First-principles data

| Compound | Space group | Case | Functional | Remark | Surface energy γ [J/m2] |
|---|---|---|---|---|---|
| HfNi4As2 (221) | No. 136 | without spin polarization | r2SCAN meta-GGA | - | 1.53 |
| MnCl2 (0001) | No. 164 | - | r2SCAN meta-GGA | - | 0.02 |
| Hf24InSi15 (110) | No. 44 | - | r2SCAN meta-GGA | - | 2.08 |
| Ba2SiSe2S2 (10-2) | No. 11 | - | r2SCAN meta-GGA | - | 0.38 |
| Cu6GaGe (10-10) | No. 187 | - | r2SCAN meta-GGA | - | 1.13 |
| CaCrNiAs2 | I-4m2 | (001) surface, ending in half a plane of Ca over As | r2SCAN meta-GGA | - | 0.61 |
| Cu4(SO4)Te (100) | No. 198 | - | r2SCAN meta-GGA | - | 0.31 |
| CaGaN (110) | No. 129 | - | r2SCAN meta-GGA | - | 0.63 |
| Li6Ti12Cu2B32Br | R-3m | (0001) surface | r2SCAN meta-GGA | - | 0.23 |
| Ag2SnTiS4 | Pmn21 | (010) surface, 13.1 Å film | DFT-LDA | - | 0.29 |
| ZnTa2O6 (110) | No. 44 | terminated by a half-occupied layer of O over O and Ta | r2SCAN meta-GGA | - | 1.22 |
| Sc2Rh3Ge5 (010) | No. 15 | - | DFT (PBEsol) | - | 1.24 |
| V2WSi6 | C222 | (001) surface, 12.7 Å film | optB86b-vdW | doubtful: it includes the strain energy of another functional's geometry | 2.39 |
| (NO2)W2F13 (102) | No. 2 | - | r2SCAN+rVV10 | may be polar | 0.25 |
| Ti4Ni5Sb5 | I-4 | (211) surface, no spin | r2SCAN meta-GGA | - | 1.57 |
| MgTaRu2 (110) | No. 225 | 8.8 Å thick | r2SCAN meta-GGA | - | 2.41 |
| Sc5Se8 (20-1) | No. 12 | terminated by a half-occupied layer of Sc over 3 Se | r2SCAN+rVV10 | - | 0.63 |
| cubic ZrOS (110) | - | - | r2SCAN+rVV10 | - | 1.16 |
| CoNi5 | C2/m | (100) surface, ending in 2 Ni over CoNi | r2SCAN meta-GGA | - | 2.53 |
| Ni4Ga2Ge5 | R-3m | (0001) surface, no spin | DFT (PBEsol) | - | 0.93 |
| AgSO4 (100) | No. 82 | 8.8 Å thick | HSEsol | doubtful: it includes the strain energy of another functional's geometry | 0.14 |
| Sc9Ti4N14 | P-1 | (20-3) surface | r2SCAN meta-GGA | - | 1.34 |
| ScPtZn (010) | No. 63 | terminated by a half-occupied layer of Zn over Pt | r2SCAN meta-GGA | - | 1.51 |
| monoclinic Cu2GeS3 (010) | No. 9 | terminated by a half-occupied layer of Cu2S2 over CuGeS2 | r2SCAN meta-GGA | - | 0.55 |
| Cs2UO2(NO3)4 (101) | No. 14 | - | r2SCAN+rVV10 | - | 0.27 |
| SrCu2Ga (11-26) | No. 166 | - | r2SCAN meta-GGA | - | 0.97 |
| Ga6N5 (0001) | No. 156 | - | r2SCAN meta-GGA | - | 0.98 |
| Mn23B2C4 (121) | No. 44 | - | r2SCAN meta-GGA | - | 1.86 |
| CrB-type VB (100) | - | 9.0 Å thick | PET-OMAD-S (machine-learned potential) | - | 4.33 |
| In3GeO6 | Ia-3 | (100) surface | r2SCAN meta-GGA | - | 0.36 |
| Rb2Cu2ZrS4 (010) | No. 12 | 3.8 Å thick | r2SCAN+rVV10 | - | 0.40 |
| PdTe2 (001) | No. 64 | terminated by Te over Pd | r2SCAN+rVV10 | - | 0.27 |